Simulation summary

ScAlO3 (space group P2_1/c)
functional: r2SCAN
volume of the unit cell: 464.0 Å³
number of formula units Z: 8

C12H8N2S4 (space group P-1)
functional: rVV10
cell volume V (26 atoms): 301.3 Å³
volume per atom: 11.59 Å³

Pb2ZrTiO6 (space group Pmm2)
functional: PBE
unit-cell volume (10 atoms): 143.7 Å³
volume per atom: 14.37 Å³

Cd4TeSe2S (space group I-42m)
functional: r2SCAN+rVV10
volume of the unit cell (16 atoms): 462.6 Å³

MoNi (space group Pmma)
functional: LDA
unit-cell volume: 49.44 Å³
number of formula units Z: 2

NbVCl6 (space group I4/mmm)
functional: PBEsol
remark: not the ground state
unit-cell volume (Z = 2): 432.1 Å³

Cr3ZrCN3 (space group P3m1)
functional: PET-OMat-S (machine-learned potential)
cell volume: 74.74 Å³
number of atoms in the cell: 8

Nb2Mo2GeSi7 (space group P4mm)
functional: rev-vdW-DF2
unit cell volume: 173.7 Å³
number of formula units Z: 1

CaMg2S3 (space group P-3m1)
functional: N12
conventional cell volume: 111.3 Å³
number of atoms in the cell: 6
volume per atom: 18.55 Å³

Mn2GaC MAX phase (space group P63/mmc)
functional: r2SCAN
unit cell volume (8 atoms): 90.32 Å³

WMoS2Se2 (space group P3m1)
functional: GFN1-xTB (tight binding)
conventional cell volume: 108.6 Å³
number of formula units Z: 1

zinc-blende GaBi (space group F-43m)
functional: r2SCAN
cell volume V (Z = 4): 256.5 Å³
volume per atom: 32.06 Å³

Hf2Pt12AlGa (space group I4/mmm)
functional: TM
volume of the unit cell: 487.2 Å³
number of formula units Z: 2

Al2Cu (space group C2/m)
functional: PBE
unit cell volume: 175.8 Å³
number of atoms in the cell: 12

Ta2Ru3In (space group P4/mmm)
functional: r2SCAN+rVV10
unit cell volume (6 atoms): 94.90 Å³

YNi2P2 (space group P-3m1)
functional: r2SCAN
unit cell volume: 78.13 Å³
number of atoms in the cell: 5

ScZrN (space group P6_3mc)
functional: r2SCAN
unit cell volume (Z = 6): 280.6 Å³

Ti2Ir3Pt3B2 (space group P4mm)
functional: PBE
conventional cell volume: 146.8 Å³
number of formula units Z: 1
volume per atom: 14.68 Å³

Sc2ZrZn (space group P4mm)
functional: MACE-MPA-0 (machine-learned potential)
unit cell volume: 86.29 Å³
number of formula units Z: 1

CoPS (space group P2_1/c)
functional: PBEsol
unit cell volume: 156.4 Å³
number of formula units Z: 4

CH (space group P-3m1)
functional: r2SCAN
unit cell volume: 27.12 Å³
number of atoms in the cell: 4
volume per atom: 6.780 Å³

KLiSeO4 (space group Imm2)
functional: r2SCAN+D3(BJ)-ATM
volume of the conventional unit cell: 255.2 Å³
number of formula units Z: 2

K2ZnO2 (space group Ibam)
functional: r2SCAN+rVV10
volume of the conventional unit cell: 327.8 Å³
number of formula units Z: 4

Co2PtNiSi4 (space group Pm)
functional: PET-OMat-S (machine-learned potential)
cell volume: 102.2 Å³
number of formula units Z: 1